compound & symmetry & theory & remark & result \\
\hline
Cu(001) on HfO2(001) (baddeleyite structure) & - & r²SCAN+rVV10 & this method failed a lab check: a work of adhesion's change between two substrates & work of separation W_sep 1.23 J/m²; W_ad (capped at 2γ_metal) 1.23 J/m²; wetting angle θ 113 deg \\
trigonal Sr3Mn2NbO9 & P-3m1, trigonal & r²SCAN+SOC & - & m_L(Mn) with the spin axis along [0.50 1 0.52] -0.022 μ_B \\